Simulation summary

RbCsI2S6 in Pm, No. 6 / DFT-r2SCAN / cell volume (10 atoms) 332.7 Å³ / volume per atom 33.27 Å³
Zn2C in P-3m1 / DFT-r2SCAN / conventional cell volume 38.13 Å³ / number of formula units Z 1
WMo2VS8 in Imm2, No. 44 / r2SCAN+D3(BJ) / unit cell volume 423.7 Å³ / number of atoms in the cell 24
GdCrB4 in Cmmm, No. 65 / DFT-r2SCAN / cell volume V 240.2 Å³ / number of formula units Z 4
MgHgZn2Te3Se in Cm / DFT-HSE06 / unit-cell volume 480.2 Å³ / number of atoms in the cell 16
La2AsTe in P4/mmm, No. 123 / HISS / unit cell volume 126.4 Å³ / number of formula units Z 1
Au3AgIn in P3m1, No. 156 / DFT-PBE / volume of the conventional unit cell 105.1 Å³ / number of atoms in the cell 5 / volume per atom 21.02 Å³
rock-salt germanium monoselenide in Fm-3m, No. 225 / PW91 / volume of the unit cell (8 atoms) 182.2 Å³ / volume per atom 22.77 Å³
K2ZrRuO6 in Amm2, No. 38 / DFT-PBEsol / volume of the conventional unit cell (20 atoms) 304.7 Å³
W2IrRh3Al2 in Amm2, No. 38 / PET-OMAD-S (machine-learned potential) / unit-cell volume (Z = 2) 221.6 Å³
Ga2Al3P5 in Cm / GFN1-xTB (tight binding) / cell volume V 436.3 Å³ / number of atoms in the cell 20
Hf3TiO8 in I-42m, No. 121 / DFT-PBE / cell volume 261.8 Å³ / number of atoms in the cell 24 / volume per atom 10.91 Å³
Sc5MgZn3 in P63/mcm / DFT-r2SCAN / unit cell volume (Z = 2) 362.7 Å³ / volume per atom 20.15 Å³
Bi23MoAs8Te24 in P1, No. 1 / r2SCAN+rVV10 / cell volume 1849 Å³ / number of formula units Z 1
TiIrRhGa in I-4m2, No. 119 / DFT-HSE06 / volume of the unit cell 112.5 Å³ / number of atoms in the cell 8
C6H24F6N2O2Sn in C2/m / r2SCAN+rVV10 / unit cell volume (Z = 2) 714.2 Å³ / volume per atom 8.710 Å³
AgCdBr3 in R-3, No. 148 / DFT-HSE06 / volume of the unit cell (hexagonal axes, Z = 6) 934.8 Å³
Ac4Cu4O4SeS3 in I4mm, No. 107 / DFT-r2SCAN / unit cell volume 591.9 Å³ / number of formula units Z 2
C6H8N2O2S in P21/c / rVV10 / volume of the unit cell 723.2 Å³ / number of formula units Z 4
Li7P5 in R3m, No. 160 / LAK / cell volume V (hexagonal axes) 609.1 Å³ / number of formula units Z 3
LiPd7 in Fm-3m, No. 225 / GFN1-xTB (tight binding) / cell volume 490.2 Å³ / number of formula units Z 4 / volume per atom 15.32 Å³
hafnium dioxide in Pca21, No. 29 / DFT-PBEsol / cell volume V (12 atoms) 132.2 Å³
Ba4AsSe2Cl in P2/m / DFT-HSE06 / unit cell volume 292.3 Å³ / number of atoms in the cell 8
LaCuTe2 in Pmma, No. 51 / DFT-HSE06 / conventional cell volume 264.4 Å³ / number of atoms in the cell 8 / volume per atom 33.05 Å³
ZrTaN3 in Pnma, No. 62 / r2SCAN+D3(BJ)-ATM / volume of the unit cell (20 atoms) 213.2 Å³
CaNi in R-3m, No. 166 / DFT-r2SCAN / unit-cell volume (hexagonal axes, Z = 6) 296.6 Å³
AgCuPdAl in F-43m, No. 216 / PET-MAD-S 1.6 (machine-learned potential) / unit-cell volume 228.3 Å³ / number of atoms in the cell 16
full-Heusler Ru2TiSn / PBE+D3 / volume of the conventional unit cell (16 atoms) 241.8 Å³ / volume per atom 15.11 Å³
Ni3BAs in Cmcm, No. 63 / DFT-PBE / unit-cell volume (Z = 4) 225.0 Å³
Fe3NiB4 in Pm, No. 6 / SevenNet-0 (machine-learned potential) / unit cell volume (Z = 1) 63.43 Å³ / volume per atom 7.928 Å³
CsKRb2Li4Te4 in I4mm, No. 107 / PET-OMat-S (machine-learned potential) / cell volume V 797.0 Å³ / number of formula units Z 2
SnZrSe4 in I-4, No. 82 / DFT-PBEsol / volume of the unit cell 364.8 Å³ / number of atoms in the cell 12